Calculated properties

Q: What does r²SCAN + SOC give for n-type carriers in CaLaGaO4 [Pnma, #62]?
A: The Seebeck coefficient at 600 K (doping 1e+18 per cm³) is -491 μV/K, the Seebeck coefficient at 600 K (doping 1e+19 per cm³) is -296 μV/K and the Seebeck coefficient at 600 K (doping 1e+20 per cm³) is -124 μV/K.